When BaAg2ZrTeS2Se (P1) is calculated with LDA (remark: doubtful: it includes the strain energy of another functional's geometry), the formation energy is -1.02 eV/atom.
When Pt3Ag2 (I4/mmm) is calculated with r2SCAN+SOC (remark: doubtful: it includes the strain energy of another functional's geometry), the formation energy is 0.00 eV/atom.
We ran HSE06 on Bi<sub>2</sub>RuKO<sub>6</sub> (R3) (remark: doubtful: it includes the strain energy of another functional's geometry) and found that its formation energy is -1.13 eV/atom.
We ran LDA on ZrTiTe6 (P-1) (remark: doubtful: it includes the strain energy of another functional's geometry) and found that its formation energy is -0.61 eV/atom.
We ran SCAN+rVV10 on tetragonal zircon BiVO4 (I41/amd) and found that its formation energy is -2.13 eV/atom.
We ran LDA on MoMnP<sub>2</sub> (P6<sub>3</sub>/mmc) and found that its formation energy is -0.69 eV/atom.
When AlAu<sub>4</sub>Mn (C2/m) is calculated with r²SCAN, the formation energy is -0.31 eV/atom.
When Nb<sub>2</sub>Ti<sub>2</sub>C<sub>3</sub>N (R-3m) is calculated with optB88-vdW (remark: doubtful: it includes the strain energy of another functional's geometry), the formation energy is -1.06 eV/atom.
We ran PET-OMAD-S (machine-learned potential) on GaAuSc (P-62m) and found that its formation energy is -0.78 eV/atom.
When VTe4 (P4/mcc) is calculated with r2SCAN+rVV10, the formation energy is -0.24 eV/atom.
We ran r²SCAN on PbCuEr (P6<sub>3</sub>mc) and found that its formation energy is -0.60 eV/atom.
When Np2ZrS6 (C2/m) is calculated with r2SCAN+rVV10, the formation energy is -1.77 eV/atom.